Q: What does DFT (PBEsol) give for tetragonal N5W4Zr (I4/m)?
A: The volume of the unit cell (20 atoms) is 210.7 Å³.

Q: What does DFT (PBEsol) give for Ir4Rh4Zn4MgAl3 (P-42m)?
A: The volume of the unit cell (Z = 1) is 214.1 Å³.

Q: What does r2SCAN+U give for monoclinic AcAm3Cr4O12 (Pm)?
A: The volume of the unit cell (Z = 1) is 233.6 Å³.

Q: What does SevenNet-0 (machine-learned potential) give for tetragonal Ag2MgSe4Si (I-42m)?
A: The volume of the unit cell is 381.9 Å³, the number of atoms in the cell is 16 and the volume per atom is 23.87 Å³.

Q: What does MACE-MPA-0 (machine-learned potential) give for orthorhombic IrMn5 (Cmmm)?
A: The volume of the unit cell is 143.0 Å³, the number of formula units Z is 2 and the volume per atom is 11.92 Å³.

Q: What does DFT (PBEsol) give for KNa4CuO2Se (P4/mmm)?
A: The volume of the unit cell is 186.1 Å³ and the number of atoms in the cell is 9.

Task: estimate the EAM (force field) result for orthorhombic Mo2Ti (Fmmm).
Answer: volume of the unit cell (Z = 4) 194.3 Å³

Task: estimate the PET-MAD-S 1.6 (machine-learned potential) result for tetragonal Cu2RuTa (I4/mmm).
Answer: volume of the unit cell (Z = 2) 108.9 Å³

Q: What does DFT (r2SCAN) give for hexagonal GaHfZn (P-6m2)?
A: The volume of the unit cell is 49.71 Å³, the number of atoms in the cell is 3 and the volume per atom is 16.57 Å³.

Q: What does hybrid DFT (HSE06) give for glaserite-type BaNaO4P?
A: The volume of the unit cell is 207.2 Å³ and the number of formula units Z is 2.

Q: What does PBEsol+U give for HfTiO4 (I-4m2)?
A: The volume of the unit cell is 153.2 Å³ and the number of atoms in the cell is 12.

Task: estimate the DFT (PBEsol) result for orthorhombic BeCoNb (Imma).
Answer: volume of the unit cell (12 atoms) 139.4 Å³ and volume per atom 11.62 Å³